{"compound": "BiAsO4", "space_group": "I41/a", "method": "r2SCAN+rVV10", "volume of the unit cell (24 atoms) [Å³]": 300.6}
{"compound": "trigonal B6F40Mg3Si4", "space_group": "#147", "method": "r²SCAN", "unit cell volume [Å³]": 702.8, "number of atoms in the cell": 53, "volume per atom [Å³]": 13.26}
{"compound": "tetragonal Al5Co2Ni2Ru", "space_group": "#99", "method": "r²SCAN", "unit-cell volume (10 atoms) [Å³]": 120.1, "volume per atom [Å³]": 12.01}
{"compound": "monoclinic PuRb3S6Tm2", "space_group": "#12", "method": "r2SCAN+rVV10", "volume of the conventional unit cell (Z = 2) [Å³]": 643.7}
{"compound": "spinel Al2CdS4", "method": "r²SCAN", "unit cell volume (Z = 8) [Å³]": 1093}
{"compound": "rhombohedral BaCaClP", "space_group": "#160", "method": "PET-OMat-S+D3(BJ) (machine-learned potential)", "unit cell volume (hexagonal axes) [Å³]": 354.1, "number of formula units Z": 3}
{"compound": "RuPd2PtGe2", "space_group": "P-4m2", "method": "r²SCAN", "unit cell volume [Å³]": 94.69, "number of formula units Z": 1}
{"compound": "tetragonal EuO8P2Si", "space_group": "#81", "method": "r²SCAN", "volume of the conventional unit cell (12 atoms) [Å³]": 173.0}
{"compound": "orthorhombic BGa3P3Sb", "space_group": "#38", "method": "TM", "unit cell volume [Å³]": 311.3, "number of formula units Z": 2, "volume per atom [Å³]": 19.46}
{"compound": "trigonal HfSSe3Sn", "space_group": "#156", "method": "rev-vdW-DF2", "volume of the unit cell [Å³]": 149.6, "number of atoms in the cell": 6}
{"compound": "orthorhombic Cu3S2TaTe2", "space_group": "#35", "method": "PET-MAD-S 1.6 (machine-learned potential)", "unit-cell volume [Å³]": 376.8, "number of atoms in the cell": 16, "volume per atom [Å³]": 23.55}
{"compound": "monoclinic Ge3N8Si3", "space_group": "#6", "method": "PBEsol+D3", "unit cell volume (14 atoms) [Å³]": 160.5}